| crystal | symmetry | system | functional | mean outward shift of the defect site's first shell of neighbours [Å] | largest shift of a host atom [Å] |
|---|---|---|---|---|---|
| rhombohedral Ag2Cr3TaS8 | R-3m, #166 | neutral Ag-on-S antisite defect (Ag_S) (next to 1 Ag, 2 Cr and 1 Ta), 28-atom supercell | GGA-PBEsol | 0.281 | 0.531 |
| ScZrTi2P2 | I4mm | neutral Ti vacancy, 30-atom cell | r²SCAN | -0.073 | 0.221 |
| monoclinic Sr3Mg3Ga8 | C2/m, #12 | neutral Mg-on-Sr antisite defect (Mg_Sr) (site 1 of 2), 28-atom supercell | r²SCAN | -0.034 | 0.077 |
| monoclinic Ni2GaS3 | Cc, #9 | neutral Ga-on-Ni antisite defect (Ga_Ni) (site 2 of 2), 36-atom supercell | r²SCAN | 0.101 | 0.129 |
| MgZr6Sn | P-6m2 | neutral Zr vacancy (site 2 of 2), 24-atom cell | r²SCAN | -0.026 | 0.130 |
| monoclinic SnGe3Si10 | Cm, #8 | neutral Ge vacancy (V_Ge) (site 3 of 3), 28-atom supercell | GGA-PBEsol | -0.431 | 0.638 |
| Zn6S2Se3Te | P-4m2 | neutral Te-on-Se antisite (site 1 of 2), 24-atom cell | HSE06 | 0.125 | 0.144 |
| orthorhombic AlB2P3 | Pmm2, #25 | neutral P vacancy (V_P) (next to 4 B), 48-atom supercell | r²SCAN | 0.432 | 0.471 |
| monoclinic Sc6Sb5Se | C2/m, #12 | neutral Sc vacancy (V_Sc) (site 1 of 2), 36-atom supercell | r²SCAN | -0.007 | 0.129 |
| monoclinic SnGe | Cm, #8 | neutral Ge vacancy (V_Ge) (next to 1 Ge and 3 Sn), 36-atom supercell | r²SCAN | -0.412 | 0.859 |
| tetragonal TaNi6Zn | P4/mmm, #123 | neutral Ni vacancy (V_Ni) (next to 8 Ni, 2 Ta and 2 Zn), 32-atom supercell | r²SCAN | -0.021 | 0.094 |
| Rb2AgPS4 | P-1 | neutral Rb vacancy (7-fold site), 32-atom cell | r²SCAN | 0.056 | 0.698 |
| FeCo8Ni3 | P-31m | neutral Ni-on-Co antisite (next to 8 Co, 1 Fe and 3 Ni), 36-atom cell | r²SCAN | -0.006 | 0.023 |
| monoclinic In3GaSe2S2 | Pm, #6 | neutral Ga-on-In antisite defect (Ga_In) (next to 1 In, 1 S and 2 Se), 32-atom supercell | r2SCAN+D3(BJ) | -0.147 | 0.170 |
| tetragonal InAl3As2Sb2 | P-4m2, #115 | neutral As-on-Al antisite defect (As_Al) (next to 2 As and 2 Sb), 32-atom supercell | r²SCAN | 0.120 | 0.157 |
| CaMgIn | P31m | neutral Mg-on-Ca antisite, 27-atom cell | r²SCAN | -0.100 | 0.282 |